When Ag4CoS3 (Cc) is calculated with r²SCAN+rVV10, the net spin moment is 0.0 μ_B/atom.
We ran r2SCAN meta-GGA on Gd4IrIn (F-43m) and found that its electric field gradient V_zz at In is 9.74 ×10²¹ V/m², its asymmetry parameter of the electric field gradient at In is 0.00, its size of the In NMR quadrupolar coupling C_Q is 182 MHz and its highest ν_NQR(In) is 30.3 MHz.
When Ga3Al2BP6 (P3m1) (in the Ga3Al2BAs6 lattice) is calculated with DFT (PBEsol), the frequency of the lowest Γ-point optical mode (negative values denote imaginary frequencies) is 55.72 1/cm.
We ran r2SCAN meta-GGA on CsRb2NpO5 (Immm) and found that its minimum Np–O interatomic distance is 1.95 Å, its minimum Rb–O interatomic distance is 2.86 Å and its minimum Cs–O interatomic distance is 3.25 Å.
When YRh2Ge (P63/mmc) is calculated with r2SCAN meta-GGA, the Y 4d PDOS at E_F (states/eV/Y atom) is 0.24, the Rh 4d PDOS at E_F (states/eV/Rh atom) is 0.29, the Ge 4s PDOS at E_F (states/eV/Ge atom) is 0.011 and the Ge 4p PDOS at E_F (states/eV/Ge atom) is 0.28.
We ran r²SCAN+U on MgMnO2 (I41/amd) and found that its volume per atom is 10 Å³ per atom.
When KIn2PuCl6 (R3) is calculated with r²SCAN+rVV10, the heat of formation is -1.8 eV atom⁻¹.
We ran r2SCAN meta-GGA on tetragonal GdSi2 and found that its Si–Si nearest-neighbor distance is 2.34 Å and its minimum Gd–Si interatomic distance is 3.10 Å.
We ran r²SCAN with spin–orbit coupling on electrons in K2PdAs2 (Cmcm) (remark: The undoped crystal's own electrons and holes change the coefficient by 10 μV/K or more up to 10¹⁸ per cm³ at 600 K and up to 10¹⁹ at 900 K, and the second set's often at heavier doping and lower temperature too. Those values hang on the gap, and on giving electrons and holes the same relaxation time. r2SCAN usually makes a gap too narrow. HSE06 gives these bands a gap of 1.53 eV) and found that its Seebeck coefficient at 600 K and a carrier concentration of 1e+18 cm⁻³ is -687 μV/K, its Seebeck coefficient at 600 K and a carrier concentration of 1e+19 cm⁻³ is -542 μV/K, its Seebeck coefficient at 600 K and a carrier concentration of 1e+20 cm⁻³ is -344 μV/K and its Seebeck coefficient at 600 K and a carrier concentration of 1e+21 cm⁻³ is -153 μV/K.
When Cs2MnZrSe4 (Fddd) is calculated with r²SCAN+rVV10, the size of the Mn NMR quadrupolar coupling C_Q is 24.3 MHz, the highest ν_NQR(Mn) is 7.30 MHz, the electric field gradient V_zz at Zr is -4.14 ×10²¹ V/m², the asymmetry parameter of the electric field gradient at Zr is 0.53, the size of the Zr NMR quadrupolar coupling C_Q is 17.6 MHz and the highest ν_NQR(Zr) is 5.04 MHz.
We ran r2SCAN meta-GGA on LiAuF5 (P-1) and found that its conduction-band effective mass is 25.00 m₀.
We ran r²SCAN+U on Bi3FeMo2O12 (C2/c) and found that its number of electrons in occupied 6s states per Bi atom is 1.8, its barycentre of the filled part of the Bi 6s band referenced to the valence band edge E_v is -7.83 eV, its number of electrons in occupied 6p states per Bi atom is 1.2, its barycentre of the filled part of the Bi 6p band referenced to the valence band edge E_v is -3.75 eV, its number of electrons in occupied 3d states per Fe atom is 5.7 and its barycentre of the filled part of the Fe 3d band referenced to the valence band edge E_v is -5.35 eV.
When Sc2BrCl2 (C2/m) is calculated with r²SCAN+rVV10, the hole eff. mass (21° from [101]) is 2.4 m₀, the hole effective mass along the b axis is 4.7 m₀ and the hole eff. mass (9° from [10−1]) is 28 m₀.
We ran r²SCAN with spin–orbit coupling on p-type conduction in GaTe (R-3m) (remark: The undoped crystal's own electrons and holes change the coefficient by 10 μV/K or more up to 10¹⁸ per cm³ at 600 K and up to 10¹⁹ at 900 K, and the second set's often at heavier doping and lower temperature too. Those values, of which some even have their sign reversed, hang on the gap, and on giving electrons and holes the same relaxation time. r2SCAN usually makes a gap too narrow. HSE06 gives these bands a gap of 0.69 eV) and found that its Seebeck coefficient at 300 K and a carrier concentration of 1e+18 cm⁻³ is 339 μV/K, its Seebeck coefficient at 300 K and a carrier concentration of 1e+19 cm⁻³ is 160 μV/K and its Seebeck coefficient at 300 K and a carrier concentration of 1e+20 cm⁻³ is 51 μV/K.
When SrLaPd6Au4 (Immm) is calculated with DFT-LDA (remark: doubtful: the average over energy may be far from the value at the Fermi level itself, and can even change the other way), the average DOS within approximately ±0.4 eV of the Fermi level is 0.513 states/eV per atom.
When HfNbGeC (P-3m1) is calculated with r2SCAN meta-GGA, the DOS at E_F with SOC is 0.36 per eV per atom.
When the (001) surface of Sr3PtBO2N (P4/nmm) is calculated with r²SCAN+rVV10, the γ_surf is 0.8 J/m².
We ran r2SCAN meta-GGA on Sc4PtIn3 (P4/mmm) (remark: metallic, and in good metals electrons carry most of the heat) and found that its Pugh's ductility index (B/G) is 2.10, its longitudinal speed of sound is 4.32 km/s, its shear wave velocity is 2.33 km/s, its mean sound velocity v_m is 2.60 km/s, its T_D is 280 K and its minimum lattice thermal conductivity is 0.65 W/(m·K).
We ran r2SCAN meta-GGA on Mg8Au (I4/mmm) and found that its minimum Mg–Au interatomic distance is 2.94 Å and its Mg–Mg nearest-neighbor distance is 3.02 Å.
When Se_{i} diffusion in ZnSe (path: the easiest) is calculated with r²SCAN on a learned potential's paths, the migration barrier is 0.08 eV.
When CuZnV2O7(001) (C2) (terminated by Zn over O, from the bulk band edges) is calculated with HSE06 hybrid DFT, the surface IP is 7.5 eV.
When Ba3In4Ge4 (Immm) is calculated with r2SCAN meta-GGA (remark: elastically unstable), the ρ_calc is 6.09 g/cc.
When Cu2Au3Zn2 (C2/m) is calculated with r2SCAN meta-GGA, the unscreened plasma frequency is 7.42 eV, the rms Fermi velocity ⟨v_F²⟩^(1/2) is 10.8 ×10⁵ m/s, the ρλ is 10.0 ×10⁻¹⁶ Ω m², the lowest plasma frequency ω_p is 6.49 eV, the maximum plasma frequency is 7.87 eV and the product of bulk resistivity and mean free path (ρ_0λ) along the optimal axis is 9.10 ×10⁻¹⁶ Ω m².
We ran PBEsol+DMFT on substitutional manganese on the silicon site in A15 Nb3Si (Pm-3n) (dopant: Mn, 25%) and found that its largest screened d-shell local moment in the paramagnetic phase is 0.670 Bohr magnetons and its max. instantaneous d moment is 2.341 Bohr magnetons.